compound	symmetry	case	theory	result
Pb2PtO4	Pbam	-	HSE	theoretical minimum direct band gap 1.55 eV; theoretical band gap including spin-orbit coupling 1.39 eV; theoretical minimum vertical band gap in the presence of SOC 1.56 eV
Rb₂CsOCl	Amm2	-	HSE	theoretical minimum direct band gap 1.81 eV; theoretical band gap including spin-orbit coupling 1.79 eV
LuKTe₂	P6₃/mmc	-	HSE	theoretical minimum direct band gap 2.99 eV; theoretical band gap including spin-orbit coupling 1.67 eV; theoretical minimum vertical band gap in the presence of SOC 2.69 eV
MnFeF4	P21/c	-	HSE	theoretical minimum direct band gap 3.62 eV
Pb7O4(BO3)Br3	C2/c	on the r2SCAN structure	G₀W₀@r2SCAN, plus r2SCAN's shift by spin-orbit coupling	theoretical minimum direct band gap 3.19 eV
RuSiGe (Ge content 10.9%)	P2₁3	random alloy	HSE	theoretical minimum direct band gap 0.83 eV; theoretical bandgap bowing coefficient b 0.21 eV
Tl5AcS4	C2/m	-	HSE	theoretical minimum direct band gap 1.87 eV; theoretical band gap including spin-orbit coupling 0.88 eV; theoretical minimum vertical band gap in the presence of SOC 1.64 eV
In₂CaGeN₄	I4̄2m	-	HSE	theoretical minimum direct band gap 1.85 eV; theoretical band gap including spin-orbit coupling 1.80 eV
NaYTiO4	Pbcm	-	HSE	theoretical minimum direct band gap 4.16 eV; theoretical band gap including spin-orbit coupling 4.16 eV
ordered Rb₃AuBr₁.₅Cl₀.₅	C2/m	-	r2SCAN+rVV10	theoretical minimum direct band gap 3.64 eV; theoretical band gap including spin-orbit coupling 3.45 eV
ordered CuI₀.₅Br₀.₂₅Cl₀.₂₅	I4̄2m	-	HSE	theoretical minimum direct band gap 2.33 eV; theoretical band gap including spin-orbit coupling 2.18 eV; theoretical minimum vertical band gap in the presence of SOC 2.18 eV
Bi₃Ba₄F₁₇	P1	-	r²SCAN	theoretical minimum direct band gap 5.55 eV; theoretical band gap including spin-orbit coupling 4.57 eV
In2GeF6	P-3m1	-	HSE	theoretical minimum direct band gap 4.67 eV; theoretical band gap including spin-orbit coupling 4.49 eV
BiKTe₂	R3̄m	-	HSE	theoretical minimum direct band gap 1.89 eV
UTlSbO₆	Imma	-	HSE	theoretical minimum direct band gap 3.41 eV; theoretical band gap including spin-orbit coupling 3.22 eV; theoretical minimum vertical band gap in the presence of SOC 3.22 eV
Al₆In₂BeSiN₁₀	P1	-	HSE	theoretical minimum direct band gap 4.26 eV; density 4.38 g/cm³; energy relative to competing phases 70 meV/atom
PaAcS₄	P4/mmm	-	HSE	theoretical minimum direct band gap 1.52 eV; theoretical band gap including spin-orbit coupling 1.22 eV; theoretical minimum vertical band gap in the presence of SOC 1.38 eV
CuYSrS₃	Pnma	-	HSE	theoretical minimum direct band gap 2.24 eV; theoretical band gap including spin-orbit coupling 2.24 eV
PtCaH₆	P6₃mc	-	HSE	theoretical minimum direct band gap 5.12 eV
RuCsO₂	Cmcm	-	HSE	theoretical minimum direct band gap 3.09 eV
Rb₂Cs₂Sb₂O₅	Cm	-	HSE	theoretical minimum direct band gap 3.91 eV; theoretical band gap including spin-orbit coupling 3.90 eV; theoretical minimum vertical band gap in the presence of SOC 3.90 eV
KTaSiS5	P-1	-	HSE	theoretical minimum direct band gap 1.62 eV; theoretical band gap including spin-orbit coupling 1.61 eV; theoretical minimum vertical band gap in the presence of SOC 1.61 eV
Mo₃ZnN₆	R3m	-	HSE	theoretical minimum direct band gap 1.88 eV
Ba₂RbI₅	P2₁/c	-	HSE	theoretical minimum direct band gap 4.73 eV